Calculated properties

compound  symmetry  measured  functional  r2SCAN superconducting transition temperature from isotropic Eliashberg theory [K]
alpha-Zr  P63/mmc  superconducting temperature = 0.546 K (natural isotopic composition)  isotropic Eliashberg theory in r²SCAN  1.4